{"compound": "Zr₂NbTe₆ (zirconium niobium telluride)", "space_group": "C2/m", "system": "2D form, 2 layers", "method": "vdW-DF2", "E_vac − E_F [eV]": 5.14}
{"compound": "Sc2N", "space_group": "R-3m", "system": "(01-12) surface, ending in Sc over Sc and 2 N", "method": "r2SCAN", "E_vac − E_F [eV]": 3.21}
{"compound": "Ta₄C₃ (tantalum carbide)", "space_group": "P4₁22", "system": "(0 0 1) surface plane", "method": "r2SCAN", "E_vac − E_F [eV]": 3.73}
{"compound": "PdNiSn4", "space_group": "P21/c", "system": "(010) surface, 13.9 Å film", "method": "r2SCAN+rVV10", "E_vac − E_F [eV]": 4.31}
{"compound": "Co-Pt compound CoPt₃", "space_group": "Pm3̄m", "system": "(1 1 1) surface plane", "method": "r2SCAN+rVV10", "E_vac − E_F [eV]": 5.38}
{"compound": "Hf-Zr-Au-Ga compound HfZrAu₂Ga₂", "space_group": "P6̄m2", "system": "(101̄1) surface plane, top layer Au, then Zr", "method": "r2SCAN", "E_vac − E_F [eV]": 4.16}
{"compound": "Pt-Au-Cu compound PtAu₅Cu₆", "space_group": "Immm", "system": "(0 0 1) surface plane, 5.9 Å film", "method": "r2SCAN", "E_vac − E_F [eV]": 4.90}
{"compound": "ScAu2Zn", "space_group": "Fm-3m", "system": "(110) surface", "method": "r2SCAN", "E_vac − E_F [eV]": 4.09}
{"compound": "MoNiSi (molybdenum nickel silicide)", "space_group": "Pnma", "system": "(1 0 0) surface plane, 11.9 Å film", "method": "HSE06", "E_vac − E_F [eV]": 4.82}
{"compound": "Mn-Fe compound Mn₃Fe", "space_group": "Pmmm", "system": "(1 1 0) surface plane", "method": "r2SCAN", "E_vac − E_F [eV]": 4.53}
{"compound": "PrFe4Sb12", "space_group": "Im-3", "system": "(111) surface, ending in 3 Sb (out of PrSb6) over 3 Sb", "method": "r2SCAN", "E_vac − E_F [eV]": 4.62}
{"compound": "Sc3Ni3Zn", "space_group": "Cmcm", "system": "(113) surface, no spin", "method": "r2SCAN", "E_vac − E_F [eV]": 3.96}
{"compound": "Hf₂IrSi₂ (hafnium iridium silicide)", "space_group": "P4/mbm", "system": "(1 0 0) surface plane, 6.2 Å film", "method": "optPBE-vdW", "E_vac − E_F [eV]": 4.30}
{"compound": "TaAlSi (tantalum aluminum silicide)", "space_group": "P3₂12", "system": "(0001) surface plane, 13.5 Å film", "method": "r2SCAN", "E_vac − E_F [eV]": 3.90}
{"compound": "Ni-Cu-Al compound NiCu₄Al₅", "space_group": "C2/m", "system": "(3 0 1̄) surface plane, no spin", "method": "r2SCAN", "E_vac − E_F [eV]": 4.61}
{"compound": "Nb₂Te₃ (niobium telluride)", "space_group": "C2/m", "system": "(2 0 1) surface plane, top layer Nb, then Te, half a layer of Te and Te", "method": "r2SCAN+rVV10", "E_vac − E_F [eV]": 3.90}
{"compound": "Ni₂O₅Zn", "space_group": "C2/m", "system": "(2 0 1̄) surface plane, top layer O, then Ni", "method": "r2SCAN", "E_vac − E_F [eV]": 5.87}
{"compound": "YTiGe (yttrium titanium germanide)", "space_group": "P4/nmm", "system": "(0 0 1) surface plane", "method": "r2SCAN", "E_vac − E_F [eV]": 2.78}
{"compound": "Zr₃Tl₂B₄ (zirconium thallium boride)", "space_group": "P3̄m1", "system": "(0001) surface plane", "method": "r2SCAN", "E_vac − E_F [eV]": 4.26}
{"compound": "half-Heusler RuSbV", "system": "(1 1 1) surface plane, top layer V, then Ru", "method": "r2SCAN", "E_vac − E_F [eV]": 3.86}
{"compound": "Li-Tl-Al compound Li₂TlAl", "space_group": "F4̄3m", "system": "(1 1 0) surface plane", "method": "r2SCAN", "E_vac − E_F [eV]": 4.00}
{"compound": "L12 Ni₃Sn", "space_group": "Pm3̄m", "system": "(1 0 0) surface plane, top layer NiSn, then 2 Ni", "method": "r2SCAN", "E_vac − E_F [eV]": 4.44}
{"compound": "GeHfTe", "space_group": "P4/nmm", "system": "(1 0 0) surface plane, 9.6 Å film", "method": "rev-vdW-DF2", "E_vac − E_F [eV]": 4.51}
{"compound": "Sc-Fe-Al compound Sc₂Fe₃Al", "space_group": "P6₃/mmc", "system": "(101̄1) surface plane, top layer half a layer of Al, then ScFe", "method": "r2SCAN", "E_vac − E_F [eV]": 3.30}